Computed values

| Crystal | Symmetry | System | Functional | Remark | net magnetic moment μ [μB/atom] |
|---|---|---|---|---|---|
| Fr5USe5 | C2/m | - | r2SCAN+rVV10 | - | 0.00 |
| Sc2Mg3Fe2 | No. 65 | - | r²SCAN | - | 0.00 |
| TaGa | No. 65 | - | r²SCAN | - | 0.00 |
| VCd3 | No. 221 | -1.5% uniaxial strain along [110], other dimensions held | AM05 | not the ground state; doubtful: the run may have ended in a false, metastable or unconverged electronic or spin state | 0.47 |
| Li4TiIrO6 | No. 5 | - | r²SCAN | - | 0.08 |
| tetragonal barium peroxide | No. 139 | - | PBE0 | - | 0.00 |
| In4C | No. 139 | - | r²SCAN | - | 0.00 |
| Y-211 (Y211) | - | - | r2SCAN+rVV10 | in its own antiferromagnetic order | 0.00 |
| Yb4Zr3O12 | No. 1 | - | r²SCAN | - | 0.00 |
| ScTi3Ni3Pt9 | P4/mmm | - | r²SCAN | - | 0.00 |
| γ-lithium aluminate | - | - | r²SCAN | - | 0.00 |
| Cu2GeTeS2 | Imm2 | - | r2SCAN+rVV10 | - | 0.00 |